When ThCs2F6 in Fm-3m, no. 225 is calculated with r2SCAN meta-GGA, the unit cell volume (Z = 4) is 869.8 Å³.
We ran GGA-PBEsol on Hg2SSe in Pmn2_1, no. 31 and found that its cell volume V is 216.3 Å³ and its number of formula units Z is 2.
When Hf4Co2Ni2Si5Ge3 in Cm is calculated with HSE06 hybrid DFT, the unit cell volume is 459.7 Å³, the number of atoms in the cell is 32 and the volume per atom is 14.37 Å³.
When NaVO2 in R-3m is calculated with r2SCAN meta-GGA, the unit cell volume (hexagonal axes, Z = 3) is 123.7 Å³ and the volume per atom is 10.31 Å³.
When Sn2HgZnCu4Se6Te2 in Cm, no. 8 is calculated with GGA-PBEsol, the unit-cell volume is 791.2 Å³ and the number of formula units Z is 2.
We ran r²SCAN+rVV10 on C3H6MnN4O4 in Pca2_1, no. 29 and found that its conventional cell volume is 661.0 Å³ and its number of atoms in the cell is 72.
When Gd3Fe2Ni7 in R-3m is calculated with r2SCAN meta-GGA, the unit cell volume (hexagonal axes, 36 atoms) is 529.6 Å³.
We ran r2SCAN meta-GGA on Zn4PbSe5 in I4/mmm, no. 139 and found that its unit cell volume (20 atoms) is 424.2 Å³.